[DFT-r2SCAN] Mn2Fe4CoPd5 (Pmm2) (remark: not the ground state): cell volume (12 atoms) = 165.7 Å³
[DFT-r2SCAN] TiVC2 (Fd-3m): cell volume (Z = 16) = 606.1 Å³, volume per atom = 9.470 Å³
[DFT-r2SCAN] V2Au (P-1): cell volume = 87.66 Å³, number of formula units Z = 2
[DFT-r2SCAN] Y12Ni6Bi (Im-3): cell volume (Z = 2) = 934.0 Å³
[MACE-MPA-0 (machine-learned potential)] BaPdO2 (P4/mmm): cell volume = 66.95 Å³, number of formula units Z = 1
[AM05] TiNb3C2P2 (P3m1): cell volume = 104.7 Å³, number of formula units Z = 1, volume per atom = 13.09 Å³
[DFT-r2SCAN] Sc5Ti4Pt18 (F-43m): cell volume = 1725 Å³, number of atoms in the cell = 108
[DFT-r2SCAN] Lu2Ni14As3 (R-3m): cell volume (hexagonal axes) = 705.1 Å³, number of formula units Z = 3
[DFT-r2SCAN] Si2ON2 (Cmc21): cell volume = 238.2 Å³, number of formula units Z = 4, volume per atom = 11.91 Å³
[DFT-r2SCAN] vysotskite (PdS) (P42/m): cell volume = 278.2 Å³, number of formula units Z = 8, volume per atom = 17.39 Å³
[DFT-r2SCAN] Fr2SnCl4 (I4/mmm): cell volume = 547.5 Å³, number of atoms in the cell = 14
[DFT-HSE06] SrCu2SiTe4 (I-42m): cell volume (16 atoms) = 471.5 Å³
[DFT-HSE06] Mn2Co3Si (P63/mmc): cell volume = 154.7 Å³, number of formula units Z = 2
[DFT-r2SCAN] NaLiAl (Imma): cell volume (12 atoms) = 263.9 Å³, volume per atom = 21.99 Å³
[DFT-r2SCAN] Ta2Nb3C2N3 (Amm2): cell volume (20 atoms) = 221.9 Å³
[DFT-r2SCAN] KNa2P (Fm-3m): cell volume = 368.8 Å³, number of atoms in the cell = 16
[r²SCAN+rVV10] Zn3Te2I2 (Fmm2): cell volume = 877.5 Å³, number of atoms in the cell = 28
[r²SCAN+D4] CuGeI3 (P3m1): cell volume = 162.5 Å³, number of atoms in the cell = 5
[PBE+D3(BJ)] W3SnS8 (Imm2): cell volume = 449.6 Å³, number of atoms in the cell = 24, volume per atom = 18.73 Å³
[DFT (LDA)] BiSbTe3 (Cm): cell volume = 655.9 Å³, number of atoms in the cell = 20, volume per atom = 32.80 Å³
[TM] V3GaC (Cmcm) (remark: doubtful: the cell isn't fully relaxed): cell volume (Z = 4) = 239.5 Å³
[rev-vdW-DF2] Pb3C2Ge (P63mc): cell volume (Z = 2) = 277.9 Å³
[PET-OMat-S (machine-learned potential)] Zr2NiCu (P21/m): cell volume (8 atoms) = 137.5 Å³, volume per atom = 17.19 Å³
[DFT-r2SCAN] rock-salt ScS (Fm-3m): cell volume = 142.0 Å³, number of atoms in the cell = 8
[r²SCAN+rVV10] ThSnSb (P4/nmm): cell volume = 175.3 Å³, number of atoms in the cell = 6
[PET-OMat-S (machine-learned potential)] TaV5Nb (P-1): cell volume (Z = 2) = 209.4 Å³, volume per atom = 14.96 Å³
[revTPSS] wurtzite InSb: cell volume (4 atoms) = 140.2 Å³
[DFT-HSE06] CaRhNiGe2 (I-4m2): cell volume = 170.0 Å³, number of atoms in the cell = 10
[rVV10] LiSe3S5 (P1): cell volume (Z = 1) = 208.2 Å³, volume per atom = 23.14 Å³
[DFT (LDA)] ZnSnO2 (P4mm): cell volume = 64.45 Å³, number of atoms in the cell = 4
[DFT-r2SCAN] Cd2V2O7 (C2/m): cell volume (Z = 2) = 312.1 Å³
[DFT-HSE06] Zn15GeSe16 (I-43m): cell volume = 1514 Å³, number of atoms in the cell = 64, volume per atom = 23.66 Å³